Q: What does r²SCAN give for B2LaRh3 in #191?
A: The incompressibility is 210 GPa.

Task: estimate the r²SCAN result for Au2Cu3Mn in #70.
Answer: net magnetic moment μ 0.0 Bohr magnetons per atom

Q: What does PBEsol give for the (10-10) surface plane of AuPd2Zn6 in #189 (t_film = 12.7 Å)?
A: The electronic DOS in a window of about ±0.2 eV centered on the Fermi energy is 0.323 states/eV per atom.

Task: estimate the r²SCAN result for CN2Ti6 in #136.
Answer: ωp (E ∥ a) 3.1 eV and ωp (E ∥ c) 4.0 eV

Q: What does HSE06 give for carbon in an interstitial position in non-crystalline La2O3 (site-averaged) (remark: this method failed its lab check; a learned potential made the glass)?
A: The effective U for charge state +3 is -1.70 eV, the effective U for charge state +2 is 1.79 eV, the effective U for charge state +1 is -0.21 eV, the effective U for charge state 0 is -0.23 eV, the effective U for charge state -1 is 0.11 eV and the effective U for charge state -2 is 0.12 eV.

Q: What does HSE06 give for hydrogen in an interstitial position in calcium ferrite-type strontium scandate?
A: The (+/−) transition level above the valence band is 4.09 eV and the (+/−) transition level below the conduction band is 1.07 eV.

Task: estimate the r²SCAN result for As2LaPtRh in #129.
Answer: density of states at the Fermi level with spin-orbit coupling 0.32 per eV per atom

Q: What does r²SCAN give for a neutral vacant copper site in CaCuF6 in #148 (periodic cell with 32 atoms)?
A: The electronic DOS in a window of about ±0.4 eV centered on the Fermi energy is 0.202 states/eV per atom, the spin polarization ratio near the Fermi energy is -96.44 %, the total spin magnetic moment of the cell is 1 μB and the largest on-site spin moment is 0.657 μB.

Q: What does r²SCAN + SOC give for CoFeHf2In2Ir2 in #115?
A: The orbital moment of Hf for c-axis magnetisation is -0.005 μB, the orbital moment of Fe for c-axis magnetisation is 0.084 μB, the orbital moment of Co for c-axis magnetisation is 0.053 μB, the Hf orbital magnetic moment (spin quantization axis along [110]) is -0.006 μB, the Fe orbital magnetic moment (spin quantization axis along [110]) is 0.078 μB and the Co orbital magnetic moment (spin quantization axis along [110]) is 0.054 μB.

Task: estimate the r²SCAN result for CoFe4Rh3 in #123.
Answer: avg. Bader charge (Fe) 0.56 e, avg. Bader charge (Co) -0.21 e and avg. Bader charge (Rh) -0.68 e

Q: What does r²SCAN + SOC give for Cr4MgS8 in #160?
A: The spin magnetization is 0.49 T.

Q: What does r²SCAN + SOC give for AlCo4Ge in #26?
A: The spin magnetization is 0.80 T.

Q: What does HSE06 + SOC give for wurtzstannite Cu2GeHgS4?
A: The undoped conductivity σ divided by scattering time τ at 900 K is 0.0041 ×10¹⁸ per Ω m s.

Task: estimate the r²SCAN + SOC result for Cd6O8Pb in #225.
Answer: hole-band spin splitting 0.00 meV, valence-band spin-splitting constant 0.00 eV Å, SOC-induced conduction-band spin splitting 0.00 meV and spin-splitting coefficient αCB 0.00 eV Å

Task: estimate the r²SCAN result for CuGa(SO4)2 in C2/m (remark: has imaginary modes).
Answer: most negative vibrational frequency of the lattice -50 cm^-1, maximum phonon frequency 1272 cm^-1 and frequency of the highest longitudinal optical (LO) mode at the Γ point 1272 cm^-1

Task: estimate the HSE06 result for AuFr in #221.
Answer: calculated bandgap 1.1 eV